Calculations on orthorhombic YNiGe2 (Cmcm, #63) with r2SCAN+rVV10 yield a conventional cell volume (16 atoms) of 278.4 Å³. With r²SCAN, we obtain for orthorhombic CrFeGe (Pmmn, #59) a unit cell volume (Z = 2) of 80.58 Å³. With GGA-PBEsol, we obtain for tetragonal Mg5AgIn4 (P4/mmm, #123) a cell volume of 215.6 Å³ and a number of atoms in the cell of 10. Calculations on tetragonal Ni4Pd5Cu (P4/mmm, #123) with r²SCAN yield a unit cell volume of 129.9 Å³ and a number of atoms in the cell of 10. Calculations on monoclinic BiIn2O5 (C2/c, #15) with r²SCAN yield a conventional cell volume (32 atoms) of 452.2 Å³. Calculations on trigonal Ag3Mg2SbO6 (P3_112, #151) with r²SCAN yield a cell volume of 464.8 Å³, a number of atoms in the cell of 36 and a volume per atom of 12.91 Å³. With r²SCAN, we obtain for rhombohedral Mg2Au4CuSn (R-3m, #166) a volume of the unit cell (hexagonal axes) of 421.4 Å³ and a number of formula units Z of 3. Calculations on monoclinic MgTa2O6 (C2/m, #12) with r²SCAN yield a unit cell volume of 222.5 Å³, a number of formula units Z of 2 and a volume per atom of 12.36 Å³. Calculations on CaUCoSi6 (P4mm) with r²SCAN yield a conventional cell volume (9 atoms) of 149.4 Å³ and a volume per atom of 16.60 Å³. Calculations on tetragonal Tl2MoOF5 (I4mm, #107) with r2SCAN+U+rVV10 yield a unit cell volume (Z = 2) of 311.6 Å³. Calculations on GaAlN2 (P3m1) with PET-OMAD-S (machine-learned potential) yield a cell volume V (4 atoms) of 43.72 Å³ and a volume per atom of 10.93 Å³. Calculations on rhombohedral LiMoSO (R3m, #160) with MACE-MPA-0 (machine-learned potential) yield a unit cell volume (hexagonal axes) of 179.5 Å³ and a number of formula units Z of 3. Calculations on tetragonal Sr2SnTiO6 (P4/mmm, #123) with GGA-PBE yield a unit-cell volume (Z = 1) of 130.5 Å³ and a volume per atom of 13.05 Å³. Calculations on Hg4SF2 (C2) with r2SCAN+D4 yield a conventional cell volume (Z = 2) of 310.0 Å³ and a volume per atom of 22.14 Å³. Calculations on MgAlB4 (P6/mmm) with r²SCAN yield a volume of the unit cell (Z = 1) of 53.22 Å³. Calculations on cubic Ba2ScSbO6 (Fm-3m, #225) with r²SCAN yield a unit-cell volume of 555.6 Å³, a number of atoms in the cell of 40 and a volume per atom of 13.89 Å³. Calculations on monoclinic Tl2SrPbI6 (C2/m, #12) with PET-MAD-S 1.6 (machine-learned potential) yield a unit cell volume (20 atoms) of 859.5 Å³ and a volume per atom of 42.98 Å³. Calculations on rhombohedral Al3V3As8 (R3, #146) with GGA-PBEsol yield a conventional cell volume (hexagonal axes, Z = 3) of 1022 Å³. With HSE, we obtain for monoclinic Sr2PN3 (Cm, #8) a unit-cell volume of 1053 Å³ and a number of formula units Z of 12. With DFT-LDA, we obtain for cubic KBaTa2O6 (Fm-3m, #225) a volume of the unit cell (40 atoms) of 513.0 Å³. With r²SCAN, we obtain for orthorhombic La2Zn5Sn (Cmcm, #63) a unit-cell volume of 690.9 Å³ and a number of atoms in the cell of 32. With GGA-PBE, we obtain for rhombohedral Ta2Nb2MoC5 (R-3m, #166) a unit cell volume (hexagonal axes) of 332.2 Å³ and a number of formula units Z of 3. Calculations on tetragonal CaYFe2O5 (P4/mmm, #123) with GGA-PBEsol yield a cell volume (Z = 1) of 100.0 Å³. Calculations on lacunar spinel AlV4S8 (F-43m, #216) with r2SCAN+D3 yield a volume of the conventional unit cell of 893.9 Å³ and a number of formula units Z of 4.